DFT results

Within r2SCAN, HfInCuS3 (space group #11) is found to have a S 3p orbital occupancy per atom of 4.7 and an occupied S 3p band center relative to the valence band maximum of -3.55 eV. Within r2SCAN, IrIn2 (space group C2/m) (+4.5% biaxial strain in the (001) plane) is found to have a min. optical phonon freq. at Γ (imag. as negative) of 84.71 cm-1. Within r2SCAN with HSE06 band edges, a Sn substitutional on Ga (SnGa) in hexagonal Ga2S3 (space group #169) (site 6a at 0.01 0.33 0, in the growth that favours it most) (remark: further charges may be stable) is found to have a defect formation energy at mid-gap of 1.08 eV. GaSr3Na3P4 (space group #186) was studied in r2SCAN+rVV10, where its ab-plane hole mass equals 1.4 m0 and its hole mass parallel to the c-axis equals 0.34 m0. the NbP(001) (I4_1md)/Ag3PSe4(010) (Pmn2_1) interface was studied in r2SCAN+rVV10, where its shortest interatomic distance across the interface equals 2.48 Å. Within r2SCAN, Ag4TiS4 (space group I-42m) is found to have a D_calc of 5.15 g/cm3. SnK2F6 (space group #164) was studied in r2SCAN shifted to the HSE06 gap, where its n(0) equals 1.44, its high-frequency dielectric constant equals 2.06, its n at 589 nm equals 1.44, its long-wavelength birefringence equals 0.014, its double refraction for 589 nm light equals 0.014 and its Abbe's number equals 97. A neutral Ni vacancy in Fe2Co5Ni (space group I4/mmm) (32-atom cell) was studied in TM, where its density of electronic states g(E) within roughly 0.4 eV on either side of the Fermi level equals 0.894 states/eV per atom, its spin polarization ratio near the Fermi energy equals -62.00 %, its total spin moment ms of the cell equals 57.41 μB and its maximum atom-resolved spin moment equals 2.736 μB. Holes in the valence band of ScSbTe3 (space group #62) was studied in HSE06 + SOC, where its Seebeck coefficient S at T = 900 K and doping concentration 1e+18 cm⁻³ equals 420 uV/K, its Seebeck coefficient S at T = 900 K and doping concentration 1e+19 cm⁻³ equals 452 uV/K, its Seebeck coefficient S at T = 900 K and doping concentration 1e+20 cm⁻³ equals 261 uV/K and its Seebeck coefficient S at T = 900 K and doping concentration 1e+21 cm⁻³ equals 88 uV/K. Sn2TeS6 (space group P-31m) was studied in r2SCAN + SOC (remark: The undoped crystal's own electrons and holes change the coefficient by 10 μV/K or more up to 10¹⁸ per cm³ at 900 K, and the second set's often at heavier doping and lower temperature too. Those values hang on the gap, and on giving electrons and holes the same relaxation time. r2SCAN usually makes a gap too narrow. HSE06 gives these bands a gap of 1.36 eV), where its conductivity-to-relaxation-time ratio (undoped, a direction, 600 K) equals 0.00089 ×10¹⁸ per Ω m s, its conductivity-to-relaxation-time ratio (undoped, a direction, 900 K) equals 0.041 ×10¹⁸ per Ω m s, its intrinsic c-axis conductivity normalised by the relaxation time τ at 600 K equals 0.00059 ×10¹⁸ per Ω m s and its intrinsic c-axis conductivity normalised by the relaxation time τ at 900 K equals 0.020 ×10¹⁸ per Ω m s. Ba2CaReO6 (space group P-1) was studied in r2SCAN, where its EFG Vzz (Ba) equals -1.33 ×10²¹ V/m², its EFG asymmetry (Ba) equals 0.29, its absolute value of the nuclear quadrupole coupling constant of barium equals 7.59 MHz, its maximum barium nuclear quadrupole resonance (NQR) frequency equals 3.85 MHz, its EFG Vzz (Ca) equals -0.059 ×10²¹ V/m² and its EFG asymmetry (Ca) equals 0.72. Al4Ga3Ba (space group #123) was studied in r2SCAN, where its absolute value of the nuclear quadrupole coupling constant of aluminum equals 6.16 MHz and its maximum aluminum nuclear quadrupole resonance (NQR) frequency equals 1.82 MHz.